DFT results

Calculations on Na4Dy3ScTe8 (space group R-3m) with hybrid DFT (HSE06) (remark: 4f levels left out) yield a computed band gap of 1.6 eV.
Calculations on Li2MnZr6Cl15 (space group I4/mmm) with hybrid DFT (HSE06) yield a computed band gap of 1.9 eV.
With DFT (PBEsol), we obtain for PbNiBiF (space group P4/nmm) (-0.75% uniaxial strain along [001]) a computed band gap of 0.0 eV.
With DFT (PBEsol), we obtain for Pb5ZnSTe5 (space group P3m1) (constrained to the Hg5ZnSTe5 lattice) a computed band gap of 0.0 eV.
Calculations on Pb3ZrTiRuO9 (space group Amm2) ((100)-plane biaxial strain: +1.2%) with hybrid DFT (HSE06) yield a computed band gap of 0.0 eV.
Calculations on NiAg7 (space group Fm-3m) with HISS yield a computed band gap of 0.0 eV.
Calculations on a disordered solid solution of GaAs0.745P0.255 (space group F-43m) with hybrid DFT (HSE06) yield a computed band gap of 1.7 eV.
Calculations on Cs2CuTaSe4 (space group Fddd) with hybrid DFT (HSE06) yield a computed band gap of 2.6 eV.
With hybrid DFT (HSE06), we obtain for BaBe2Ge2O7 (space group Pmn21) a computed band gap of 6.1 eV.
With hybrid DFT (HSE06), we obtain for SmPtAs (space group P63/mmc) (remark: 4f levels left out) a computed band gap of 0.0 eV.
With hybrid DFT (HSE06), we obtain for Ga2S2ClI (space group Pmm2) (constrained to the Cr2S2ClI lattice) a computed band gap of 1.6 eV.
Calculations on zinc-blende cadmium selenide (uniaxially strained by +2% along [110], zero transverse strain) with M08-HX yield a computed band gap of 3.7 eV. When unstrained CdSe (sphalerite, F-43m) is measured, the band gap is 1.7 eV (300 K, direct).
Calculations on ordered inverse spinel magnesium indium oxide (space group P4_122) with hybrid DFT (HSE06) yield a computed band gap of 3.0 eV.
Calculations on BaZnSi (space group P-6m2) with hybrid DFT (HSE06) yield a computed band gap of 0.0 eV.
Calculations on Ca2Au2SbAs (space group P3m1) with hybrid DFT (HSE06) yield a computed band gap of 0.0 eV.
Calculations on CrRuRhSi (space group F-43m) with DFT (r2SCAN) yield a computed band gap of 0.0 eV.
With BEEF-vdW, we obtain for 9R-barium ruthenate (space group R-3m) (shear strain of +5.4% between the [1-100] and [11-20] directions) a computed band gap of 0.0 eV.
Calculations on NaOH (sodium hydroxide) (space group P2_1/m) with GW (G0W0@r²SCAN) yield a computed band gap of 7.3 eV.
Calculations on La4SnPbO10 (space group P2/m) (uniaxially strained by +4.5% along [010], zero transverse strain) with B3LYP yield a computed band gap of 2.7 eV.
With hybrid DFT (HSE06), we obtain for Mn2Sn(PO4)3 (space group R-3c) a computed band gap of 0.0 eV.
With DFT (r2SCAN), we obtain for the (11-20) surface of Co2MoSi3 (space group R3m) (thickness t = 5.7 Å) a computed band gap of 0.0 eV.
With hybrid DFT (HSE06), we obtain for NaAuI6 (space group P-1) a computed band gap of 1.6 eV.
Calculations on CuPdTe2 (space group C2/m) with hybrid DFT (HSE06) yield a computed band gap of 0.0 eV.
Calculations on ScInGe (space group Cmcm) with hybrid DFT (HSE06) yield a computed band gap of 0.0 eV.